{"formula": "LuSc₃Ru₆Ni₂", "sg": "R3m", "xc": "SOGGA11", "unit cell volume (hexagonal axes, Z = 3) [Å³]": 584.0}
{"formula": "Pu2C3-type dilanthanum tricarbide", "xc": "MACE-MPA-0 (machine-learned potential)", "cell volume (40 atoms) [Å³]": 689.8}
{"formula": "La4Ti3O12", "sg": "R-3", "xc": "MACE-MPA-0 (machine-learned potential)", "volume of the unit cell (hexagonal axes, 57 atoms) [Å³]": 714.2}
{"formula": "HfW₂O₈ (hafnium tungstate)", "sg": "P-3m1", "xc": "optB88-vdW", "cell volume (11 atoms) [Å³]": 176.8, "volume per atom [Å³]": 16.07}
{"formula": "BrF5", "sg": "Cmc21", "xc": "HSE06+D3(BJ)", "unit cell volume [Å³]": 384.2, "number of atoms in the cell": 24}
{"formula": "ScCu2AlO4", "sg": "P-3m1", "xc": "GGA-PBEsol", "unit-cell volume (Z = 1) [Å³]": 89.85, "volume per atom [Å³]": 11.23}
{"formula": "BaVSi₂O₇", "sg": "Cmcm", "xc": "r2SCAN+U", "volume of the unit cell (Z = 4) [Å³]": 581.7, "volume per atom [Å³]": 13.22}
{"formula": "VMn₄Fe₃Al₃", "sg": "Cmcm", "xc": "r²SCAN", "volume of the unit cell [Å³]": 558.4, "number of formula units Z": 4}
{"formula": "CdInSbSe", "sg": "R3m", "xc": "PET-OMat-S (machine-learned potential)", "unit cell volume (hexagonal axes) [Å³]": 401.4, "number of formula units Z": 3, "volume per atom [Å³]": 33.45}
{"formula": "NbFeB₃", "sg": "Cmcm", "xc": "r²SCAN", "unit cell volume [Å³]": 176.4, "number of atoms in the cell": 20}
{"formula": "CrVO4", "sg": "Cc", "xc": "r2SCAN+U", "cell volume V (24 atoms) [Å³]": 240.2}
{"formula": "CeZr₂Si₂H", "sg": "P4/mmm", "xc": "GGA-PBE", "conventional cell volume [Å³]": 108.4, "number of atoms in the cell": 6}
{"formula": "RuIrCu₆Al₈", "sg": "Cmmm", "xc": "MACE-MPA-0 (machine-learned potential)", "cell volume [Å³]": 423.9, "number of formula units Z": 2, "volume per atom [Å³]": 13.25}
{"formula": "GaGeF₇", "sg": "P-1", "xc": "r2SCAN+rVV10", "unit cell volume [Å³]": 609.1, "number of formula units Z": 6}
{"formula": "TaSi₂CGe₂", "sg": "P3m1", "xc": "GGA-PBE", "volume of the conventional unit cell [Å³]": 217.2, "number of formula units Z": 2}
{"formula": "CoNiSi₂", "sg": "P4/mmm", "xc": "GGA-PBEsol", "unit cell volume (4 atoms) [Å³]": 42.54}
{"formula": "AuAg₂In", "sg": "P3m1", "xc": "GGA-PBEsol", "cell volume (Z = 1) [Å³]": 72.65, "volume per atom [Å³]": 18.16}
{"formula": "InGaAl₂O₆", "sg": "Cm", "xc": "MACE-MPA-0 (machine-learned potential)", "volume of the unit cell [Å³]": 225.6, "number of atoms in the cell": 20}
{"formula": "Fr₂CrBr₄", "sg": "I4/mmm", "xc": "r2SCAN+U+rVV10", "volume of the unit cell (Z = 2) [Å³]": 514.9}
{"formula": "HgZn₃Se₃Te", "sg": "P3m1", "xc": "PET-OMat-S (machine-learned potential)", "conventional cell volume (8 atoms) [Å³]": 213.3}
{"formula": "InNiSn", "sg": "F-43m", "xc": "r2SCAN+rVV10", "cell volume V (12 atoms) [Å³]": 232.2}
{"formula": "Eu₂AgGe₃", "sg": "Fddd", "xc": "PBE+U", "cell volume V (Z = 16) [Å³]": 2415}
{"formula": "AlIn3N4", "sg": "Pm-3m", "xc": "PBE+D3", "volume of the unit cell [Å³]": 94.82, "number of formula units Z": 1}
{"formula": "NaScTi₂O₆", "sg": "R3", "xc": "GGA-PBEsol", "unit cell volume (hexagonal axes, 30 atoms) [Å³]": 324.6, "volume per atom [Å³]": 10.82}
{"formula": "V4W3Al", "sg": "Pmmm", "xc": "r²SCAN", "unit cell volume (Z = 1) [Å³]": 115.1}
{"formula": "Hg3ZnCdSeTe4", "sg": "Cm", "xc": "r²SCAN", "conventional cell volume [Å³]": 654.3, "number of atoms in the cell": 20}
{"formula": "As₄S", "sg": "C2/c", "xc": "r²SCAN", "unit cell volume [Å³]": 496.4, "number of atoms in the cell": 20}
{"formula": "Y₂STe₂", "sg": "Amm2", "xc": "optB86b-vdW", "unit cell volume [Å³]": 334.2, "number of atoms in the cell": 10}
{"formula": "CdO (cadmium monoxide)", "sg": "Fm-3m", "xc": "r²SCAN", "conventional cell volume (8 atoms) [Å³]": 105.4}
{"formula": "AlGeSe", "sg": "R-3m", "xc": "HSE", "unit-cell volume (hexagonal axes) [Å³]": 468.9, "number of atoms in the cell": 18}
{"formula": "CsCN (caesium cyanide)", "sg": "Pmmn", "xc": "r²SCAN", "unit-cell volume (6 atoms) [Å³]": 188.6}
{"formula": "TaNi", "sg": "P4/nmm", "xc": "SCAN", "unit cell volume [Å³]": 55.96, "number of formula units Z": 2, "volume per atom [Å³]": 13.99}